Simulation summary

r²SCAN+rVV10 run on Cd5TeSe4 (#156), P_i finished: binding energy of one added P atom = -2.27 eV, volume that one added P atom takes up = 14.6 Å³, change of the cell's net moment with one P atom added = 1 μB